DFT results

## Mg₂ZnAl in Cm
r²SCAN results
states at the Fermi level: 0.37 per eV per atom

## Cr2AlB2 in Cmmm
r²SCAN results
density: 5.40 g/cm³
energy above competing phases: -12 meV/atom
cohesive energy: 4.98 eV/atom
states at Fermi level: 0.56 per eV per atom